First-principles data

BaTiO3 (No. 20), substitutional sodium impurity at the barium site (NaBa) (site 2 of 2), 1 in 6 by PBEsol (remark: doubtful: the moment doesn't fit the electron count, so bands are partly filled on this k-mesh) → net μ_spin per cell 0.872 Bohr magnetons, maximum site-projected spin moment 0.139 Bohr magnetons
ordered BaAl0.5In1.5O4 (No. 143) by PBEsol → average volume per atom 18 Å^3/atom
GdSi on Si(110), with segregated Au by r²SCAN → energy per unit interface area 0.69 J/m²
Tb4RhCd (F-43m) by r²SCAN → D(EF) 0.70 per eV per atom
Li2Co3O6 (Cc) by r2SCAN+U → electron mass 6° off the [101] direction 32 mₑ, effective electron mass in the b direction 40 mₑ
orthorhombic La2CuO4(110) surface, a half layer of Cu termination above La, from the bulk band edges by r²SCAN → surface EA 2.5 eV
Ni2RuIrAl4 (No. 166) by r²SCAN → density ρ 8.51 g/cm^3, K 198 GPa
La3ScZn4 (P4/mmm), (110) surface, 9.8 Å film by r²SCAN → surface energy σ 0.9 J/m²
Mn2FeAl3 (No. 123) by r²SCAN → shear modulus 79.7 GPa, Young's modulus E 196 GPa, Poisson's ratio 0.23, density ρ 5.15 g/cm^3, K 119 GPa, universal anisotropy index (5G_V/GR + KV/KR − 6) 1.8
Ca2Al6O11 (No. 136) by r²SCAN → calculated minimum direct energy gap 5.21 eV
Ti3PtC (No. 63) by r²SCAN → L* 77, redness (a*) 2, CIELAB yellow-blue coordinate b* 9, C* value in CIELAB color space 9
NiPtPd8Bi2 (No. 12), at 1.5 GPa by PET-MAD-S 1.6 (machine-learned potential) (remark: without LO-TO splitting) → highest optical phonon frequency at Γ 191 1/cm